Computed values

Crystal; Symmetry; Method; Result
LiCdAsS4; I-4; r²SCAN+rVV10 shifted to the HSE06 gap; "refractive index n (λ → ∞) 2.20; high-frequency relative permittivity 4.83; refractive index at 589 nm 2.30; zero-frequency electronic birefringence Δn(0) 0.099; birefringence Δn at 589 nm 0.105; reciprocal dispersive power 16"
NbSeI; R3m, rhombohedral; r²SCAN+rVV10 shifted to the HSE06 gap; "refractive index n (λ → ∞) 3.09; high-frequency relative permittivity 9.54; refractive index at 589 nm 2.96; zero-frequency electronic birefringence Δn(0) 0.105; birefringence Δn at 589 nm 0.104; direct optical absorption onset E_onset at 1 μm⁻¹ 1.34 eV"